Task: estimate the r2SCAN+rVV10 result for P63/mcm Sc5Ge3(0001) on a R-3m Ba2NF(0001) substrate (remark: this method failed a lab check: work of separation).
Answer: interface separation energy 1.30 J m-2

Task: estimate the r2SCAN+rVV10 result for a film of Co(0001) on NbN(001) (rock salt type).
Answer: work of interfacial separation per unit area 2.60 J m-2, work of adhesion (capped at twice the metal surface energy) 2.60 J m-2, angle of contact 89 deg and equilibrium interface separation d_eq 2.24 Å

Q: What does SG4 give for Ga2Al3O8 [C2/m] (under uniaxial strain of -1.5% in the [100] direction)?
A: The density of states within about 0.4 eV of the Fermi energy is 0.383 states/eV per atom.

Q: What does r2SCAN shifted to the HSE06 gap give for Na2MgCdF6 [P21/c]?
A: The static refractive index n(0) is 1.42, the electronic part of the relative permittivity (ε_el) is 2.01, the real part of the complex refractive index at 589 nm is 1.42, the long-wavelength birefringence is 0.002, the 589 nm birefringence is 0.003 and the reciprocal dispersive power is 89.

Task: estimate the GGA-PBEsol result for CrRh5 (010) [Cmmm] (slab thickness = 5.6 Å) (remark: doubtful).
Answer: magnetic moment per atom 0.1 μ_B/atom

Task: estimate the r2SCAN+U result for CuFeF6 [R-3] (at a temperature of 600 K).
Answer: percentage ratio of third-order to harmonic forces under classical thermal sampling 27, four-phonon percentage of the total scattering rate of heat-carrying phonons 14 and percentage of κ_lat carried by phonon coherences 12

As measured, SnS2 (CdI2 type, P-3m1) has a smallest direct gap of 2.88 eV (single crystal, forbidden direct transitions, optical absorption).
Q: What does HSE06 give for SnS2 [Fdd2]?
A: The calculated smallest direct gap is 3.20 eV.

Q: What does PET-OMat-S (machine-learned potential) give for Ru6ZnSi [P4/mmm] (on the lattice of Fe6ZnSi) (remark: doubtful: it relaxed to a cell whose proportions differ from the given one's by over 8%)?
A: The lowest optical phonon frequency at Γ (imaginary shown as negative) is -67.33 1/cm.

Q: What does r2SCAN and r2SCAN+rVV10 give for AgCd2InS4 [I-42m]?
A: The electronic part of the relative permittivity (ε_el) is 5.99, the ionic part of the relative permittivity is 3.18, the refraction index is 2.45, the birefringence is 0.012, the optical reflectivity at photon energies below E_g is 0.176 and the electronic contribution to the polarizability is 29.4 Å³ per formula unit.

Task: estimate the r2SCAN with HSE06 band edges result for the point defect As_O in α-quartz silicon dioxide [P3221] (remark: further charges may be stable).
Answer: ε(3+/2+) − E_v 1.06 eV, E_c − ε(3+/2+) 6.71 eV, ε(2+/+) − E_v 2.19 eV, E_c − ε(2+/+) 5.59 eV, ε(+/0) − E_v 2.47 eV and E_c − ε(+/0) 5.31 eV

Task: estimate the r2SCAN+SOC result for Pb6S5 [C2/m] (remark: The undoped crystal's own electrons and holes change the coefficient by 10 μV/K or more up to 10²⁰ per cm³ at 300 K, up to 10²⁰ at 600 K and up to 10²¹ at 900 K, and the second set's often at heavier doping and lower temperature too. Those values, of which some even have their sign reversed, hang on the overlap, and on giving electrons and holes the same relaxation time. r2SCAN can close a real gap. HSE06 gives these bands no gap).
Answer: undoped electrical conductivity over relaxation time at 300 K 34 ×10¹⁸ per Ω m s, undoped electrical conductivity over relaxation time at 600 K 44 ×10¹⁸ per Ω m s and undoped electrical conductivity over relaxation time at 900 K 54 ×10¹⁸ per Ω m s

Q: What does r²SCAN give for ZnSnAsP [I212121] (at 600 K)?
A: The phonon frequency below which 50% of the heat is carried is 35 1/cm and the phonon frequency below which 90% of the heat is carried is 84 1/cm.

Q: What does HSE06+SOC give for KCuHfS3 [Cmcm]?
A: The undoped electrical conductivity over relaxation time at 900 K is 0.00043 ×10¹⁸ per Ω m s.

Task: estimate the r²SCAN result for In3Ga9Sn2 [Immm].
Answer: bare intraband plasma frequency ħω_p 6.14 eV, minimum Drude plasma frequency over polarization directions 5.00 eV, first (lowest) plasmon energy 12.88 eV, Q_LSP (−ε′/ε″) at 633 nm 1.4, solar absorptivity of the opaque material 15 % and daylight transmission at 10 nm thickness 9 %

Q: What does r²SCAN give for K2PaSi3O9 [P63/m]?
A: The average Bader charge of K is 0.89 e, the average Bader charge of Pa is 2.78 e, the average Bader charge of Si is 3.32 e and the average Bader charge of O is -1.61 e.

Task: estimate the r²SCAN result for KFeTa2O6 [Fm-3m] (remark: not the ground state).
Answer: bulk elastic modulus 227 GPa